Calculated properties

CuAg5As2S8 (C2) (at 0.5 GPa) was studied in BLYP, where its calculated energy band gap equals 0.53 eV.
orthorhombic TiAlFeO5 (Cmc21, no. 36) was studied in r2SCAN+U (remark: without scattering by spins), where its lattice thermal conductivity along the a axis at 300 K from the Boltzmann transport equation with r2SCAN+U equals 10.12 W/(m K), its lattice thermal conductivity along the b axis at 300 K (BTE, r2SCAN+U) equals 9.63 W/(m K), its lattice thermal conductivity along the c axis at 300 K (BTE, r2SCAN+U) equals 12.14 W/(m K), its lattice thermal conductivity along the most conductive direction at 300 K (BTE, r2SCAN+U) equals 12.14 W/(m K) and its average lattice thermal conductivity of the isotopically pure crystal at 300 K (BTE, r2SCAN+U) equals 10.65 W/(m K).
Within HSE06 with spin–orbit coupling, the Hg0.375Zn0.625Se/Hg0.4375Mg0.5625Se heterojunction (substrate: InP(001)) is found to have a CBO (Hg0.4375Mg0.5625Se − Hg0.375Zn0.625Se) of 0.118 eV, a VBO (Hg0.375Zn0.625Se − Hg0.4375Mg0.5625Se) of 0.322 eV, a calculated bandgap of Hg0.375Zn0.625Se of 1.094 eV and a calculated bandgap of Hg0.4375Mg0.5625Se of 1.535 eV.
Interstitial F in LiSbF6 (R-3) was studied in r2SCAN with HSE06 band edges, where its number of singly occupied orbitals in the +1 charge state equals 0.00, its number of singly occupied orbitals in the 0 charge state equals 1 and its number of singly occupied orbitals in the -1 charge state equals 0.00.
Within DFT (r2SCAN), rhombohedral CdTl6F8 (R-3, no. 148) is found to have an average Bader volume of Tl of 29.9 Å^3, an average Bader volume of Cd of 14.1 Å^3 and an average Bader volume of F of 15.4 Å^3.
β′-Mo3Gd2O12 was studied in r2SCAN shifted to the HSE06 gap, where its direct absorption edge (α = 1 μm⁻¹) equals 5.23 eV, its calculated energy difference ΔE (absorption onset minus band gap) equals 0.14 eV, its direct absorption edge (α = 10 μm⁻¹) equals 5.56 eV, its linear absorption coefficient (direct transitions, 589 nm) equals 0.00 per μm and its photovoltaic efficiency limit of a 0.5 μm film from direct optical transitions equals 0.0 %.
rhombohedral WTa2Ba4O12 (R3m, no. 160) was studied in DFT (r2SCAN), where its hull distance equals 0.0 meV per atom, its E_coh per atom equals 6.65 eV/atom, its ρ_calc equals 7.87 g cm⁻³ and its spin-orbit-corrected formation energy per atom equals -3.168 eV/atom.
Mg2TaN3 (Cmcm) was studied in DD-r2SCANH with spin-orbit coupling, where its DD-r2SCANH minimum direct gap minus fundamental gap equals 0.08 eV.
Within r2SCAN+rVV10, tetragonal Mn2RaAs2 (I4/mmm, no. 139) is found to have a largest sphere-integrated spin magnetic moment of 3.94 μ_B.
Within r2SCAN+U, orthorhombic Am2CeO4 (Pbam, no. 55) is found to have a cell volume per atom of 16.1 Å³ per atom.
monoclinic Ni5Sr2B4 (C2/m, no. 12) was studied in DFT (r2SCAN), where its bare Drude plasma energy equals 2.80 eV, its minimum unscreened plasma energy over polarizations equals 1.77 eV, its lowest volume plasmon energy Ep equals 12.77 eV, its −ε′/ε″ (633 nm) equals 0.22, its solar energy absorption of an opaque layer equals 46 % and its luminous transmittance T_lum for a 10 nm thin film equals 33 %.
Within hybrid DFT (HSE06), trigonal GaPHCl (P-3m1, no. 164) is found to have a calculated energy band gap of 2.88 eV.
Within r2SCAN+rVV10, trigonal SnHoRbI6 (P312, no. 149) is found to have an electron eff. mass (ab plane) of 2.1 m0 and an effective electron mass in the c direction of 4.3 m0.
ThMn2Ni3 (Cmmm) was studied in DFT (r2SCAN), where its ρ_calc equals 9.41 g cm⁻³, its signed distance to the hull of all other phases (positive above) equals 25 meV per atom, its E_coh per atom equals 4.69 eV/atom and its density of states at the Fermi energy equals 0.55 per eV per atom.
Within DFT (r2SCAN), orthorhombic Fe3MoTa4 (Pmmm, no. 47) is found to have a Fermi-level DOS including spin-orbit effects of 0.65 per eV per atom.
trigonal CoAsO4 (P3121, no. 152) was studied in r2SCAN+U, where its shear modulus equals 11 GPa and its Young modulus equals 30 GPa.
Within r2SCAN shifted to the HSE06 gap, orthorhombic CaSiN2 (Pna21, no. 33) is found to have a direct absorption edge (α = 1 μm⁻¹) of 5.11 eV, a calculated energy difference ΔE (absorption onset minus band gap) of 0.30 eV, a direct absorption edge (α = 10 μm⁻¹) of 5.41 eV, a linear absorption coefficient (direct transitions, 589 nm) of 0.00 per μm and a photovoltaic efficiency limit of a 0.5 μm film from direct optical transitions of 0.0 %.
Interstitial O in Cd3SiO5 (P4/nmm) (in the growth that favours it most) was studied in r2SCAN with HSE06 band edges, where its formation energy at the VBM for charge state +2 equals 0.90 eV, its formation energy at the VBM for charge state +1 equals 0.47 eV, its formation energy at the VBM for charge state 0 equals 1.67 eV and its formation energy at the VBM for charge state -2 equals 6.71 eV.
Within r2SCAN+rVV10, orthorhombic Bi2InKCs2 (Ibam, no. 72) is found to have a cell volume per atom of 44.1 Å³ per atom.
tetragonal Ti5Te4 (I4/m, no. 87) was studied in DFT (r2SCAN), where its net spin moment equals 0.00 Bohr magnetons per atom.
Within r2SCAN+U, trigonal NpPtCoO6 (P-31c, no. 163) is found to have an abs(m_spin) on Co (SOC) of 2.61 μ_B, an abs(m_spin) on Np (SOC) of 1.06 μ_B and a total spin moment M_spin with spin–orbit coupling (SOC) of 3.93 μB per formula unit.
Within r2SCAN+rVV10 with HSE06 band edges, N on Se's site in Sr2Ge2Se5 (P21/c) (site 4e at 0.1 0.09 0.94, in the growth that favours it most) is found to have a ΔHf (EF = E_VBM + Eg/2) of 2.25 eV.
Within hybrid DFT (HSE06), rhombohedral RbHS(11-20) (R3m, no. 160) (7.7 Å film) is found to have a surface ionization potential (IP) of 5.20 eV.
Within r2SCAN+rVV10, orthorhombic BiNiTi (Pmma, no. 51) is found to have a bare Drude plasma energy of 4.42 eV, a minimum unscreened plasma energy over polarizations of 1.46 eV, a lowest volume plasmon energy Ep of 15.31 eV, a solar energy absorption of an opaque layer of 42 %, a luminous transmittance T_lum for a 10 nm thin film of 22 % and a width of the hyperbolic region of 0.13 eV.
Within DFT (r2SCAN), tetragonal Zn4Pt5Zr (P4/mmm, no. 123) is found to have a mean Bader charge on zirconium atoms of 1.64 e, a mean Bader charge on platinum atoms of -0.86 e and a mean Bader charge on zinc atoms of 0.67 e.
monoclinic Mo3Sc2Si4 (P21/c, no. 14) was studied in DFT (r2SCAN), where its ΔEf equals -0.73 eV/atom.
Within PBE0, Zr on Ga's site next to Zr on Ga's site in β-Ga2O3 (C2/m) is found to have a pairing energy for Zr_Ga[+1] + Zr_Ga[+1] → (Zr_Ga-Zr_Ga)[+2] (energy released on pairing) of -0.26 eV.
monoclinic AuY4O7 (C2/m, no. 12) was studied in DFT (r2SCAN), where its interband ε2 at 3 eV equals 1.0 and its interband ε2 at 5 eV equals 1.6.
Within r2SCAN+rVV10, GeF2 (Pnma) is found to have a C44 of 10.8 GPa, a C55 of 12.5 GPa and a C66 of 17.1 GPa.
Within DFT (r2SCAN), monoclinic Cr5Te2Se6 (C2/m, no. 12) is found to have a Fermi-level DOS including spin-orbit effects of 0.21 per eV per atom.
V_Cd in orthorhombic CdErCsTe3 (Cmcm, no. 63) (in the growth that favours it most) was studied in r2SCAN+rVV10 with HSE06 band edges, where its formation energy at the VBM for charge state +2 equals 1.70 eV, its formation energy at the VBM for charge state 0 equals 1.24 eV, its formation energy at the VBM for charge state -1 equals 1.60 eV and its formation energy at the VBM for charge state -2 equals 2.36 eV.
monoclinic BiKGeS4 (P21/c, no. 14) was studied in r2SCAN+rVV10, where its compression modulus equals 22 GPa.